formula  symmetry  functional  bulk modulus under hydrostatic loading [GPa]
ZnSc<sub>3</sub>N<sub>2</sub>  P6<sub>3</sub>/mmc, #194  r2SCAN  122
C<sub>4</sub>H<sub>8</sub>F<sub>2</sub>O<sub>6</sub>Pb<sub>2</sub>S<sub>2</sub>  C2/c, #15  r²SCAN+rVV10  34.4
NASICON-type PbTi<sub>4</sub>(PO<sub>4</sub>)<sub>6</sub>  -  r2SCAN  63.9
MgGaAlTe<sub>2</sub>Se<sub>2</sub>  C2, #5  r²SCAN+rVV10  36.3
CsTaB<sub>2</sub>O<sub>6</sub>  Pmn2<sub>1</sub>, #31  r2SCAN  87.1
ZnTiO<sub>3</sub>  Cmc2<sub>1</sub>, #36  r2SCAN  163
La<sub>2</sub>Y<sub>7</sub>  P-31m, #162  r2SCAN  33.2
NiAu<sub>8</sub>  I4/mmm, #139  r2SCAN  155